| crystal | symmetry | system | method | result |
|---|---|---|---|---|
| film of P2₁3 RhSi(100) on P2₁/c HfO₂(111̄) | - | - | r2SCAN+rVV10 | shortest distance across 1.69 Å; interface dipole 0.644 eV |
| I4/mmm SnF4(001) on F-43m CdS(100) | - | - | r2SCAN+rVV10 with HSE06 band edges | valence offset (film less substrate) -2.99 eV; conduction offset (film less substrate) 0.447 eV |
| calcite-type aluminum orthoborate | - | - | r²SCAN | mean longitudinal polar phonon 107 meV |
| Sr₃Al₂N₄ | Pnna, #52 | - | r²SCAN | volume 16 Å³ per atom |
| C₁₂H₂₀S₆ | I4₁/a, #88 | - | r2SCAN with spin–orbit coupling | valence spin splitting 0.00 meV; valence spin splitting coefficient α 0.00 eV Å; conduction spin splitting 0.00 meV; conduction spin splitting coefficient α 0.00 eV Å |
| stannite copper zinc germanium sulfide | I4̄2m, #121 | copper 2p3/2 core state | HSE | binding energy from the valence band top 929.61 eV |
| La₄BiAs₂Se | P2/m, #10 | - | r2SCAN+rVV10 | states at the Fermi level per eV per atom of its element (La 5d) 0.45; states at the Fermi level per eV per atom of its element (La 4f) 0.066; states at the Fermi level per eV per atom of its element (Bi 6s) 0.001; states at the Fermi level per eV per atom of its element (Bi 6p) 0.10; states at the Fermi level per eV per atom of its element (As 4s) 0.001; states at the Fermi level per eV per atom of its element (As 4p) 0.057 |
| Ba₂CuTaO₆ | Fm3̄m, #225 | - | r²SCAN | field gradient's asymmetry (Ta) 0.00; quadrupole coupling size (Ta) 4.00 MHz; highest NQR line (Ta) 0.857 MHz; field gradient Vzz (O) 7.84 ×10²¹ V/m²; field gradient's asymmetry (O) 0.00; quadrupole coupling size (O) 4.86 MHz |
| Na₂CuP | Cmcm, #63 | at 300 K | r²SCAN | frequency below which heat is carried (50%) 67 cm-1; frequency below which heat is carried (90%) 153 cm-1 |
| Fm-3m TiN(100) on Pm-3m CsPbF3(100) | - | - | r2SCAN+rVV10 | shortest distance across 2.10 Å |
| Na2Mg2BiP | P4mm | - | r²SCAN | theoretical band gap 0.9 eV |
| Zr2PtZn | Amm2 | - | r²SCAN | field gradient Vzz (Zn) 3.80 ×10²¹ V/m²; field gradient's asymmetry (Zn) 0.53; quadrupole coupling size (Zn) 11.2 MHz; highest NQR line (Zn) 3.20 MHz |